{"compound": "rhombohedral Sr2Pt3O8", "space_group": "R-3m", "method": "DFT-r2SCAN", "Pt–O nearest-neighbor distance [Å]": 2.03, "Sr–O nearest-neighbor distance [Å]": 2.40}
{"compound": "orthorhombic MgFeCrO4", "space_group": "Imma", "method": "r2SCAN+U", "formation enthalpy [eV/atom]": -2.35}
{"compound": "monoclinic C7H6N4S3", "space_group": "P21", "method": "r2SCAN+rVV10 shifted to the HSE06 gap", "refractive index at 589 nm for light polarized at 18° to a": 1.53, "nb(589 nm)": 2.45, "principal refractive index at 589 nm (axis inclined 16° to c)": 2.88}
{"compound": "TiNb3S6", "space_group": "Pmma", "system": "(100) surface", "method": "r2SCAN+rVV10", "WF [eV]": 3.17}
{"compound": "Sc3Zn2Ga", "space_group": "P-3m1", "system": "-1.6% biaxial strain in the (0001) plane", "method": "DFT-HSE06", "wavenumber of the lowest-lying optical phonon at the Brillouin zone centre (negative if imaginary) [1/cm]": 107.1}
{"compound": "monoclinic KMgNiCl6", "space_group": "C2", "method": "DFT-HSE06", "magnitude of the largest Ni magnetic moment within atomic spheres [μB]": 1.06}
{"compound": "monoclinic AgCuSb2Se4", "space_group": "C2", "method": "r2SCAN+rVV10", "real part of the relative permittivity at 633 nm": 17, "dielectric loss factor ε″ at 633 nm wavelength": 16}
{"compound": "monoclinic Ca2LaMoO6", "space_group": "P21/c", "method": "DFT-HSE06", "magnitude of the largest Mo magnetic moment within atomic spheres [μB]": 0.52}
{"compound": "rhombohedral La8P3Se5", "space_group": "R-3m", "system": "neutral Vac_Se (site 2 of 3), 32-atom simulation cell", "method": "DFT-HSE06", "average DOS within approximately ±0.4 eV of the Fermi level [states/eV per atom]": 0.376}
{"compound": "monoclinic IrAsP", "space_group": "P21/c", "method": "HSE06 with spin–orbit coupling", "thermoelectric power of the undoped crystal at 600 K [μV/K]": 639, "thermoelectric power of the undoped crystal at 900 K [μV/K]": 465}
{"compound": "orthorhombic Ca2Y", "space_group": "Cmcm", "method": "DFT-r2SCAN", "max. atomic-sphere spin moment ms [μB]": 0.39}
{"compound": "orthorhombic GeIr2O7", "space_group": "C2221", "method": "DFT-r2SCAN", "net spin moment [μB/atom]": 0.00}
{"compound": "Zr3S", "space_group": "Cmcm", "method": "DFT-r2SCAN", "electron-phonon coupling parameter λep": 0.41, "proportion of the total e-ph coupling strength λ carried by the three lowest-lying branches [%]": 23, "superconducting transition temperature [K]": 0.38, "anisotropic Tc [K]": 0.52, "Tc (McMillan) [K]": 0.43, "Allen-Dynes superconducting critical temperature [K]": 0.44}
{"compound": "Mn2Sn", "space_group": "Pnma", "method": "DFT-r2SCAN", "net spin moment [μB/atom]": 0.00, "expt.": "Mn2Sn (P63/mmc): saturation moment per atom = 0.9 μB"}
{"compound": "Li2SnSe3", "space_group": "Cc", "method": "DFT-r2SCAN", "calculated Kane energy parameter of the lowest vertical band-to-band transition [eV]": 1.73}
{"compound": "tetragonal RuCo2Ni2Si10", "space_group": "I4/mmm", "system": "Sn_Si (next to 2 Co, 2 Ni and 6 Si), with 10% tin", "method": "DFT-r2SCAN", "average DOS within approximately ±0.4 eV of the Fermi level [states/eV per atom]": 0.294}
{"compound": "monoclinic Zr2GaSn", "space_group": "P21/m", "method": "DFT-r2SCAN", "calculated electronic band gap [eV]": 0.00}
{"compound": "orthorhombic K2Mn2(P2O7)F2", "space_group": "Pbcn", "method": "r2SCAN+U", "net spin moment [μB/atom]": 0.00}
{"compound": "tetragonal MgBeTe2", "space_group": "I-42d", "method": "G0W0@r2SCAN, before the exciton", "calculated fundamental gap from G0W0 without electron–hole interaction [eV]": 3.58}
{"compound": "tetragonal Y4Ir3Au", "space_group": "P4/mmm", "method": "DFT-r2SCAN", "D(EF) [per eV per atom]": 0.50}
{"compound": "Tl2Co(H2P2O7)2·2H2O", "space_group": "P-1", "method": "r2SCAN+U", "H–O nearest-neighbor distance [Å]": 0.98, "P–O nearest-neighbor distance [Å]": 1.50, "Co–O nearest-neighbor distance [Å]": 2.09, "Tl–O nearest-neighbor distance [Å]": 2.79}
{"compound": "orthorhombic RbPtPaS3", "space_group": "Cmcm", "method": "r2SCAN+rVV10 shifted to the HSE06 gap", "calculated optical absorption onset relative to Eg [eV]": 0.21, "direct-transition absorption onset at α = 10 × 10⁴ cm⁻¹ [eV]": 2.11, "coefficient of direct absorption for 589 nm light [per μm]": 8.9, "limiting efficiency of a 0.5-micrometre-thick solar cell based on the direct absorption spectrum [%]": 25.6}
{"compound": "orthorhombic ZrGeF6", "space_group": "Cmme", "method": "r2SCAN with spin–orbit coupling", "spin splitting ΔEVB [meV]": 0.00, "spin-splitting coefficient αVB [eV Å]": 0.00, "spin-orbit-induced spin splitting in the conduction band [meV]": 0.00, "linear spin-splitting coefficient of the conduction band [eV Å]": 0.00}
{"compound": "orthorhombic La2SbS5", "space_group": "Pbam", "method": "DFT-r2SCAN", "plasma frequency ωp [eV]": 1.89, "Fermi-surface rms average of vF [×10⁵ m/s]": 3.90, "interconnect figure of merit ρλ [×10⁻¹⁶ Ω m²]": 59.0, "minimum unscreened plasma frequency [eV]": 1.23, "Drude plasma energy (maximum over directions) [eV]": 2.63, "resistivity × MFP along the best axis [×10⁻¹⁶ Ω m²]": 28.7}